Simulation summary

crystal  symmetry  functional  remark  result
MgCdZn2O4  R3m  MACE-MPA-0 (machine-learned potential)  -  conventional cell volume (hexagonal axes) 321.5 Å³; number of formula units Z 3; volume per atom 13.40 Å³
Mg2AlNO2  Cmc2_1  DFT (r2SCAN)  -  unit cell volume (24 atoms) 273.7 Å³
Ta4C3P  R-3m  DFT (r2SCAN)  -  unit-cell volume (hexagonal axes) 296.1 Å³; number of formula units Z 3
ThBiSb  P4/nmm  r2SCAN+rVV10  -  volume of the unit cell 184.3 Å³; number of atoms in the cell 6
BaLa2ZnO5  I4/mcm  hybrid DFT (HSE06)  -  volume of the conventional unit cell (36 atoms) 550.4 Å³
Ti5SiAs2  Cmcm  DFT (r2SCAN)  -  cell volume V 500.2 Å³; number of formula units Z 4
LiMg4Cu4Ge4  P-42m  r2SCAN+rVV10  -  unit cell volume (Z = 1) 204.1 Å³
EuLuF5  C2/c  DFT (r2SCAN)  -  unit-cell volume 370.4 Å³; number of formula units Z 4
CaGeF6  Fm-3m  DFT (r2SCAN)  -  volume of the conventional unit cell (32 atoms) 527.8 Å³; volume per atom 16.49 Å³
MoMnPt6  P4/mmm  DFT (r2SCAN)  -  unit cell volume 121.3 Å³; number of formula units Z 1
TaNi3  P21/m  r2SCAN0  -  unit cell volume 194.7 Å³; number of formula units Z 4
Li3Al2NiO6  C2/m  DFT (PBEsol)  -  cell volume V 195.1 Å³; number of atoms in the cell 24
Cs8AuTl3In8  R-3c  r2SCAN+rVV10  -  cell volume V (hexagonal axes, Z = 6) 5174 Å³; volume per atom 43.12 Å³
UPS  P4/nmm  DFT (PBE)  -  volume of the unit cell 112.9 Å³; number of formula units Z 2
Cd2Hg4Se3S3  P1  DFT (PBEsol)  -  cell volume V 321.8 Å³; number of formula units Z 1
Cr4Mn2Ga3C3  C2/c  DFT (r2SCAN)  -  volume of the conventional unit cell 553.0 Å³; number of atoms in the cell 48
VW  Cmmm  hybrid DFT (HSE06)  -  unit cell volume 57.86 Å³; number of formula units Z 2; volume per atom 14.47 Å³
HgZnSeTe  Pmn2_1  SevenNet-l3i5 (machine-learned potential)  -  volume of the conventional unit cell 238.1 Å³; number of atoms in the cell 8; volume per atom 29.76 Å³
Sr2PtSeO6  C2/m  DFT (r2SCAN)  -  unit-cell volume (Z = 2) 300.2 Å³
TiN  P-62m  SevenNet-l3i5 (machine-learned potential)  -  volume of the unit cell (Z = 3) 63.57 Å³
MgHfRuRh  F-43m  rSCAN  -  volume of the conventional unit cell 253.5 Å³; number of atoms in the cell 16; volume per atom 15.85 Å³
CaFe2OS2  Pmmn  DFT (r2SCAN)  -  unit cell volume 210.1 Å³; number of formula units Z 2; volume per atom 17.51 Å³
L12 AgAu3  Pm-3m  DFT (PBEsol)  -  cell volume V 67.42 Å³; number of formula units Z 1
Nb3Te2  I4/mmm  r2SCAN+D3(BJ)  -  unit cell volume 222.0 Å³; number of formula units Z 2
cubic CdF2  -  rSCAN  -  cell volume (Z = 4) 155.3 Å³
Mg2ScSbN4  P2/c  r2SCAN+rVV10  -  cell volume V 174.2 Å³; number of atoms in the cell 16
Sc2RuFeO6  Pmm2  PET-OMat-S (machine-learned potential)  doubtful: it relaxed to a cell whose proportions differ from the given one's by over 8%  unit-cell volume (10 atoms) 139.7 Å³; volume per atom 13.97 Å³
ordered Sc0.5Ga0.5N  P4/mmm  DFT (PBEsol)  -  cell volume V 41.88 Å³; number of atoms in the cell 4
MgSn  P-6m2  PBEsol+D3(BJ)  -  volume of the unit cell 44.99 Å³; number of atoms in the cell 2
Cu2MoO4  C2/c  r2SCAN+rVV10  -  conventional cell volume 336.6 Å³; number of atoms in the cell 28; volume per atom 12.02 Å³
In2TeN  R-3m  DFT (r2SCAN)  -  unit cell volume (hexagonal axes) 245.0 Å³; number of atoms in the cell 12
CuBC4N4  P-43m  DFT (r2SCAN)  -  unit cell volume (10 atoms) 156.1 Å³